We ran DFT-r2SCAN on Ag$_3$CuF$_6$ [No. 14] and found that its volume of the conventional unit cell (20 atoms) is 268.0 Å³ and its volume per atom is 13.40 Å³. When zinc-blende SiGe [F-43m] is calculated with DFT (LDA), the volume of the conventional unit cell is 164.7 Å³ and the number of atoms in the cell is 8. When CoIn$_2$Te$_4$ [No. 5] is calculated with DFT-PBEsol, the volume of the conventional unit cell is 437.9 Å³ and the number of formula units Z is 2. When K$_4$CuO$_2$I [No. 40] is calculated with DFT-r2SCAN, the volume of the conventional unit cell (32 atoms) is 893.1 Å³. We ran DFT (LDA) on GeCO$_4$ [No. 216] and found that its volume of the conventional unit cell (Z = 4) is 348.2 Å³. When PNTe [P-1] is calculated with r2SCAN+rVV10, the volume of the conventional unit cell (48 atoms) is 985.9 Å³. We ran MACE-MPA-0 (machine-learned potential) on Li$_2$CaMgAsPO$_8$ [No. 143] and found that its volume of the conventional unit cell (14 atoms) is 158.3 Å³. We ran PET-OMat-S (machine-learned potential) on VS [Cm] and found that its volume of the conventional unit cell (Z = 4) is 114.0 Å³ and its volume per atom is 14.25 Å³. When SrHf(BO$_3$)$_2$ [No. 167] is calculated with r2SCAN+rVV10, the volume of the conventional unit cell (hexagonal axes, Z = 6) is 722.4 Å³ and the volume per atom is 12.04 Å³. We ran DFT-PBEsol on HgZn$_4$S$_3$Te$_2$ [No. 44] and found that its volume of the conventional unit cell is 472.1 Å³ and its number of atoms in the cell is 20. When Ga$_3$SiCN$_3$ [No. 6] is calculated with DFT-HSE06, the volume of the conventional unit cell (Z = 1) is 88.16 Å³ and the volume per atom is 11.02 Å³. We ran DFT-r2SCAN on Ca$_2$LaCu$_6$ [No. 74] and found that its volume of the conventional unit cell is 676.4 Å³ and its number of atoms in the cell is 36. When La$_2$RuRhGe$_2$ [No. 115] is calculated with revTPSS, the volume of the conventional unit cell is 127.0 Å³ and the number of atoms in the cell is 6. We ran DFT-r2SCAN on Na$_3$AsS$_4$ [No. 31] and found that its volume of the conventional unit cell is 432.6 Å³ and its number of atoms in the cell is 16. We ran DFT-r2SCAN on Ni$_2$MoWGe$_4$Si$_4$ [No. 21] and found that its volume of the conventional unit cell is 335.8 Å³ and its number of formula units Z is 2. We ran optPBE-vdW on Y$_2$Au$_2$Ga [No. 65] and found that its volume of the conventional unit cell (10 atoms) is 226.8 Å³. We ran DFT-PBEsol on PbCaTi$_2$O$_6$ [No. 123] and found that its volume of the conventional unit cell is 117.2 Å³ and its number of formula units Z is 1. When MoSi2-type Ti$_2$Pd is calculated with DFT-r2SCAN, the volume of the conventional unit cell is 95.80 Å³ and the number of atoms in the cell is 6. When zuktamrurite (FeP$_2$) is calculated with PET-OMat-S (machine-learned potential), the volume of the conventional unit cell is 76.08 Å³ and the number of atoms in the cell is 6. When AuCu$_2$GaTe$_4$ [No. 42] is calculated with PET-MAD-S 1.6 (machine-learned potential), the volume of the conventional unit cell (32 atoms) is 874.2 Å³. When Cu$_3$Mg$_2$GaO$_8$ [No. 166] is calculated with DFT-r2SCAN, the volume of the conventional unit cell (hexagonal axes, Z = 3) is 430.1 Å³. We ran PET-MAD-S 1.6 (machine-learned potential) on ZrZn₂Cu₄GeS₈ [Amm2, no. 38] and found that its volume of the conventional unit cell is 614.0 Å³ and its number of atoms in the cell is 32. We ran SCAN+rVV10 on Bi2In2Sb2Se9 [C2/m] and found that its volume of the conventional unit cell (Z = 2) is 819.9 Å³ and its volume per atom is 27.33 Å³. We ran DFT-PBEsol on Al3B2P3As2 [R3m] and found that its volume of the conventional unit cell (hexagonal axes) is 529.0 Å³ and its number of formula units Z is 3.